DFT results

| Formula | Space group | Method | Surface energy [J/m2] |
|---|---|---|---|
| ilmenite-type MnSnO3 (0001) surface | R-3 | r2SCAN+U | 0.75 |